- PdNbSi (I4mm, #107): GGA-PBEsol ρ × λ (directional average) 13.13 10⁻¹⁶ Ω m², basal-plane ρλ 10.40 10⁻¹⁶ Ω m², ρλ product along [001] 27.67 10⁻¹⁶ Ω m², ν<sub>H</sub> 0.364, longitudinal sound velocity v<sub>l</sub> (polycrystalline) 5.738 km/s, transverse elastic wave velocity in the polycrystal 2.650 km/s
- Ru<sub>2</sub>MoMg (P4/mmm, #123): GGA-PBEsol ρ × λ (directional average) 13.14 10⁻¹⁶ Ω m², basal-plane ρλ 10.21 10⁻¹⁶ Ω m², ρλ product along [001] 30.77 10⁻¹⁶ Ω m², ν<sub>H</sub> 0.285, longitudinal sound velocity v<sub>l</sub> (polycrystalline) 5.787 km/s, transverse elastic wave velocity in the polycrystal 3.173 km/s
- Mo<sub>2</sub>SiP (P4mm, #99): GGA-PBEsol ρ × λ (directional average) 12.55 10⁻¹⁶ Ω m², basal-plane ρλ 12.46 10⁻¹⁶ Ω m², ρλ product along [001] 12.72 10⁻¹⁶ Ω m², ν<sub>H</sub> 0.227, longitudinal sound velocity v<sub>l</sub> (polycrystalline) 7.552 km/s, transverse elastic wave velocity in the polycrystal 4.489 km/s